At the PBEsol level, triclinic Li2CaMgBrCl5 [P1, triclinic] shows a VRH shear modulus G of 15.32 GPa, an E_VRH of 39.59 GPa, a maximum phonon frequency at Γ (simulation cell) of 313.3 cm⁻¹, an enthalpy of mixing ΔH_mix from the R3 end members Li2CaMgCl6 and Li2CaMgBr6 of 0.904 meV/atom, a Poisson's ratio (Hill) of 0.292 and a polycrystalline longitudinal sound velocity of 4.518 km s⁻¹. According to r2SCAN with HSE06 band edges, antisite O on the Cl sublattice in tetragonal ErBi2O4Cl [P4/mmm, tetragonal] (in the growth that favours it most) has a defect formation energy at the valence band maximum (q = +1) of 0.75 eV, a defect formation energy at the valence band maximum (q = 0) of 1.62 eV and a defect formation energy at the valence band maximum (q = -1) of 2.57 eV.